Simulation summary

Within r²SCAN+rVV10, Cu3K4Br10 (I4/mmm) (remark: has imaginary modes) is found to have a most imaginary phonon frequency of -72 cm-1.
Within DFT (r2SCAN), SnSrBaO4 (Cmcm) (remark: has imaginary modes) is found to have a most imaginary phonon frequency of -72 cm-1, a highest phonon frequency of 753 cm-1 and a highest longitudinal phonon frequency at gamma of 753 cm-1.
C15 Laves phase Ir2Ce was studied in DFT (r2SCAN) (remark: has imaginary modes), where its most imaginary phonon frequency equals -13 cm-1 and its highest phonon frequency equals 217 cm-1.
BaSi2S5 (Fd-3m) was studied in r²SCAN+rVV10 (remark: has imaginary modes), where its most imaginary phonon frequency equals -29 cm-1 and its highest phonon frequency equals 617 cm-1.
Within DFT (r2SCAN), Ti3MgLa2Ba2O12 (R-3m) (remark: has imaginary modes) is found to have a most imaginary phonon frequency of -171 cm-1 and a highest phonon frequency of 796 cm-1.
Within DFT (r2SCAN), RhZr2 (I4/mcm) (remark: has imaginary modes) is found to have a most imaginary phonon frequency of -15 cm-1 and a highest phonon frequency of 217 cm-1.
Within r²SCAN+rVV10, CdC10N2H8Br2 (Cmmm) (remark: has imaginary modes) is found to have a most imaginary phonon frequency of -87 cm-1, a highest phonon frequency of 3205 cm-1 and a highest longitudinal phonon frequency at gamma of 3205 cm-1.
BiMn(AsO4)2 (I-4m2) was studied in r²SCAN+U (remark: has imaginary modes), where its most imaginary phonon frequency equals -86 cm-1.
Within r²SCAN+rVV10, Bi3AsTe3 (P21/m) (remark: has imaginary modes) is found to have a most imaginary phonon frequency of -44 cm-1, a highest phonon frequency of 159 cm-1 and a highest longitudinal phonon frequency at gamma of 155 cm-1.
CaZr4O9 (C2/m) was studied in DFT (r2SCAN) (remark: has imaginary modes), where its most imaginary phonon frequency equals -113 cm-1, its highest phonon frequency equals 739 cm-1 and its highest longitudinal phonon frequency at gamma equals 739 cm-1.
Zr2ZnNaF11 (C2/m) was studied in DFT (r2SCAN) (remark: has imaginary modes), where its most imaginary phonon frequency equals -69 cm-1, its highest phonon frequency equals 675 cm-1 and its highest longitudinal phonon frequency at gamma equals 675 cm-1.
RhSrF5 (C2/c) was studied in DFT (r2SCAN) (remark: has imaginary modes), where its most imaginary phonon frequency equals -39 cm-1, its highest phonon frequency equals 643 cm-1 and its highest longitudinal phonon frequency at gamma equals 643 cm-1.
Within r²SCAN+rVV10, SbNS (P21/c) (remark: has imaginary modes) is found to have a most imaginary phonon frequency of -19 cm-1 and a highest phonon frequency of 2397 cm-1.
Within DFT (r2SCAN), Na2Sr7Al6F34 (C2/m) (remark: has imaginary modes) is found to have a most imaginary phonon frequency of -24 cm-1, a highest phonon frequency of 715 cm-1 and a highest longitudinal phonon frequency at gamma of 715 cm-1.
NdP3O9·3H2O (P-6) was studied in DFT (r2SCAN) (remark: has imaginary modes), where its most imaginary phonon frequency equals -48 cm-1, its highest phonon frequency equals 3756 cm-1 and its highest longitudinal phonon frequency at gamma equals 3756 cm-1.
Within DFT (r2SCAN), MoSrBa2O6 (I4/m) (remark: has imaginary modes) is found to have a most imaginary phonon frequency of -23 cm-1 and a highest phonon frequency of 785 cm-1.
Within r²SCAN+rVV10, Sn2BaIF5 (Pmma) (remark: has imaginary modes) is found to have a most imaginary phonon frequency of -36 cm-1, a highest phonon frequency of 488 cm-1 and a highest longitudinal phonon frequency at gamma of 488 cm-1.
Cu3B7O13I (F-43c) was studied in DFT (r2SCAN) (remark: has imaginary modes), where its most imaginary phonon frequency equals -74 cm-1 and its highest phonon frequency equals 1242 cm-1.
Within r²SCAN+rVV10, SiSF2 (Pnna) (remark: has imaginary modes) is found to have a most imaginary phonon frequency of -26 cm-1, a highest phonon frequency of 975 cm-1 and a highest longitudinal phonon frequency at gamma of 975 cm-1.
Cu2CaSrO4 (I4/mmm) was studied in DFT (r2SCAN) (remark: has imaginary modes), where its most imaginary phonon frequency equals -91 cm-1.
BiTeO4F (C2/m) was studied in DFT (r2SCAN) (remark: has imaginary modes), where its most imaginary phonon frequency equals -15 cm-1, its highest phonon frequency equals 871 cm-1 and its highest longitudinal phonon frequency at gamma equals 871 cm-1.
ZrFeF6 (Immm) was studied in r²SCAN+U (remark: has imaginary modes), where its most imaginary phonon frequency equals -227 cm-1 and its highest phonon frequency equals 653 cm-1.
TaSr2O3N (Immm) was studied in DFT (r2SCAN) (remark: has imaginary modes), where its most imaginary phonon frequency equals -167 cm-1, its highest phonon frequency equals 949 cm-1 and its highest longitudinal phonon frequency at gamma equals 811 cm-1.
Ti5Sr4BaO15 (P4/mmm) was studied in DFT (r2SCAN) (remark: has imaginary modes), where its most imaginary phonon frequency equals -125 cm-1, its highest phonon frequency equals 831 cm-1 and its highest longitudinal phonon frequency at gamma equals 779 cm-1.